Simulation summary

GdZnAsO (P4/nmm) by r²SCAN shifted to the HSE06 gap -> computed onset above band gap 0.62 eV, onset of direct absorption at 10 per μm 2.79 eV, direct absorption at 589 nm 0.47 per μm, efficiency of an ideal solar cell 0.5 μm thick by direct absorption 14.1 %
SbSiSe3 (R-3) by r²SCAN+rVV10 shifted to the HSE06 gap -> computed onset above band gap 0.41 eV, onset of direct absorption at 10 per μm 2.01 eV, direct absorption at 589 nm 16 per μm, efficiency of an ideal solar cell 0.5 μm thick by direct absorption 23.7 %
K2NpPuTe4 (potassium neptunium plutonium telluride) (P2/m) by r²SCAN+rVV10 shifted to the HSE06 gap -> computed onset above band gap 0.02 eV, onset of direct absorption at 10 per μm 1.92 eV, direct absorption at 589 nm 11 per μm, efficiency of an ideal solar cell 0.5 μm thick by direct absorption 27.9 %
Zn3Al2Te6 (zinc aluminum telluride) (R3) by r²SCAN+rVV10 shifted to the HSE06 gap -> computed onset above band gap 0.07 eV, onset of direct absorption at 10 per μm 3.22 eV, direct absorption at 589 nm 0.00 per μm, efficiency of an ideal solar cell 0.5 μm thick by direct absorption 10.4 %
Tl3Y2SbS6 (C2/m) by r²SCAN+rVV10 shifted to the HSE06 gap -> computed onset above band gap 0.38 eV, onset of direct absorption at 10 per μm 2.32 eV, direct absorption at 589 nm 6.0 per μm, efficiency of an ideal solar cell 0.5 μm thick by direct absorption 19.7 %
Tl2MoCl2F4 (C2/m) by r²SCAN+U shifted to the HSE06 gap -> computed onset above band gap 1.65 eV, onset of direct absorption at 10 per μm 4.94 eV, direct absorption at 589 nm 0.00 per μm, efficiency of an ideal solar cell 0.5 μm thick by direct absorption 2.1 %
Rb2CmTe3O12 (C2/m) by r²SCAN shifted to the HSE06 gap -> computed onset above band gap 0.02 eV, onset of direct absorption at 10 per μm 2.62 eV, direct absorption at 589 nm 0.98 per μm, efficiency of an ideal solar cell 0.5 μm thick by direct absorption 20.7 %
Co3SnO8 (cobalt tin oxide) (P63mc) by r²SCAN+U shifted to the HSE06 gap -> computed onset above band gap 0.04 eV, onset of direct absorption at 10 per μm 2.92 eV, direct absorption at 589 nm 0.00 per μm, efficiency of an ideal solar cell 0.5 μm thick by direct absorption 10.8 %
SrMnCr2O8 (strontium manganese chromium oxide) (P-3m1) by r²SCAN+U shifted to the HSE06 gap -> computed onset above band gap 0.03 eV, onset of direct absorption at 10 per μm 2.86 eV, direct absorption at 589 nm 0.00 per μm, efficiency of an ideal solar cell 0.5 μm thick by direct absorption 7.6 %
SrCuTeO6 (P312) by r²SCAN shifted to the HSE06 gap -> computed onset above band gap 0.11 eV, onset of direct absorption at 10 per μm 1.78 eV, direct absorption at 589 nm 0.00 per μm, efficiency of an ideal solar cell 0.5 μm thick by direct absorption 20.9 %
Ag2CdSiSe2S2 (Fmm2) by r²SCAN shifted to the HSE06 gap -> computed onset above band gap 0.31 eV, onset of direct absorption at 10 per μm 3.19 eV, direct absorption at 589 nm 2.3 per μm, efficiency of an ideal solar cell 0.5 μm thick by direct absorption 20.7 %
HgCdCl2 (mercury cadmium chloride) (R-3m) by r²SCAN+rVV10 shifted to the HSE06 gap -> computed onset above band gap 1.48 eV, onset of direct absorption at 10 per μm 3.46 eV, direct absorption at 589 nm 0.00 per μm, efficiency of an ideal solar cell 0.5 μm thick by direct absorption 1.2 %
argyrodite Ag8SiSe6 (Pmn21) by r²SCAN shifted to the HSE06 gap -> computed onset above band gap 0.08 eV, onset of direct absorption at 10 per μm 2.58 eV, direct absorption at 589 nm 6.8 per μm, efficiency of an ideal solar cell 0.5 μm thick by direct absorption 28.1 %
SrGdCuTe2Se (Cmcm) by r²SCAN+rVV10 shifted to the HSE06 gap -> computed onset above band gap 0.46 eV, onset of direct absorption at 10 per μm 2.61 eV, direct absorption at 589 nm 3.3 per μm, efficiency of an ideal solar cell 0.5 μm thick by direct absorption 18.9 %
CsNpV2O8 (cesium neptunium vanadium oxide) (C2/m) by r²SCAN shifted to the HSE06 gap -> computed onset above band gap 0.00 eV, onset of direct absorption at 10 per μm 4.35 eV, direct absorption at 589 nm 0.00 per μm, efficiency of an ideal solar cell 0.5 μm thick by direct absorption 9.9 %
calcium tantalum oxynitride (I4/mcm) by r²SCAN shifted to the HSE06 gap -> computed onset above band gap 0.13 eV, onset of direct absorption at 10 per μm 3.01 eV, direct absorption at 589 nm 0.00 per μm, efficiency of an ideal solar cell 0.5 μm thick by direct absorption 11.8 %
Zn3Mn2O7 (zinc manganese oxide) (Cmc21) by r²SCAN+U shifted to the HSE06 gap -> computed onset above band gap 0.45 eV, onset of direct absorption at 10 per μm 2.74 eV, direct absorption at 589 nm 0.11 per μm, efficiency of an ideal solar cell 0.5 μm thick by direct absorption 12.5 %
TlIr(PO4)2 (C2/m) by r²SCAN shifted to the HSE06 gap -> computed onset above band gap 0.04 eV, onset of direct absorption at 10 per μm 1.31 eV, efficiency of an ideal solar cell 0.5 μm thick by direct absorption 31.5 %
MnBO3 (C2/c) by r²SCAN+U shifted to the HSE06 gap -> computed onset above band gap 0.16 eV, onset of direct absorption at 10 per μm 3.11 eV, direct absorption at 589 nm 0.00 per μm, efficiency of an ideal solar cell 0.5 μm thick by direct absorption 17.5 %
Bi2V3(PO4)6 (P1) by r²SCAN+U shifted to the HSE06 gap -> computed onset above band gap 0.02 eV, direct absorption at 589 nm 0.00 per μm, efficiency of an ideal solar cell 0.5 μm thick by direct absorption 12.8 %
CaYCuSe2S (Cmcm) by r²SCAN shifted to the HSE06 gap -> computed onset above band gap 0.74 eV, onset of direct absorption at 10 per μm 3.56 eV, direct absorption at 589 nm 0.00 per μm, efficiency of an ideal solar cell 0.5 μm thick by direct absorption 8.5 %
Tl3Y2BiS6 (thallium yttrium bismuth sulfide) (C2/m) by r²SCAN shifted to the HSE06 gap with spin–orbit coupling -> computed onset above band gap 0.79 eV, onset of direct absorption at 10 per μm 2.24 eV, direct absorption at 589 nm 3.7 per μm, efficiency of an ideal solar cell 0.5 μm thick by direct absorption 12.4 %
KZnPuTe3 (potassium zinc plutonium telluride) (Cmcm) by r²SCAN+rVV10 shifted to the HSE06 gap -> computed onset above band gap 0.36 eV, onset of direct absorption at 10 per μm 2.16 eV, direct absorption at 589 nm 2.6 per μm, efficiency of an ideal solar cell 0.5 μm thick by direct absorption 19.3 %
SrAlSiH (P3m1) by r²SCAN shifted to the HSE06 gap -> computed onset above band gap 0.58 eV, onset of direct absorption at 10 per μm 2.11 eV, direct absorption at 589 nm 10 per μm, efficiency of an ideal solar cell 0.5 μm thick by direct absorption 16.5 %